Formula; Space group; Method; Cell volume (Z = 2) [Å³]
Ag2BeSiTe4; I-4, No. 82; DFT-HSE06; 449.0